Computed values

Crystal & Symmetry & Case & Method & Remark & Result \\
\hline
Ca2CdSe3 & Cc & - & r2SCAN+rVV10 & - & B_0 41 GPa \\
CuAlTe2 & I-42d & Eu on Cu's site & r2SCAN+rVV10 with HSE06 band edges & further charges may be stable & unpaired electron number in the q = +1 state 7; unpaired electron number in the q = 0 state 8 \\
mullite-type Bi2Al4O9 & - & Pb_{Bi} defect, in the growth that favours it most & r2SCAN with HSE06 band edges & - & defect formation energy at the valence band maximum (q = 0) 1.10 eV; defect formation energy at the valence band maximum (q = -1) 2.37 eV \\
Ag2MnO2(PO4) & C2/m & - & r2SCAN+U & - & O 2p orbital occupancy per atom 5.0; oxygen 2p band centre (filled states only, Fermi level at zero) -3.92 eV \\
ZrCu8In3 & R3m & - & r²SCAN & - & real part of the dielectric constant at a wavelength of 633 nm -15; imaginary permittivity ε″ at 633 nm 25 \\
Zr(O2)(SO4) & Pnma & - & r²SCAN & - & average electron effective mass 1.60 m₀ \\
InSiS3 & C2/m & P on S's site, site 4i at 0.31 0 0.11, in the growth that favours it most & r2SCAN+rVV10 with HSE06 band edges & - & defect formation energy at the valence band maximum (q = +3) -0.06 eV; defect formation energy at the valence band maximum (q = +2) 0.44 eV; defect formation energy at the valence band maximum (q = +1) 0.24 eV; defect formation energy at the valence band maximum (q = 0) 1.07 eV; defect formation energy at the valence band maximum (q = -1) 2.02 eV \\
Pb2ScBiO6 & R-3 & - & HSE06 & - & average electron effective mass 0.54 m₀ \\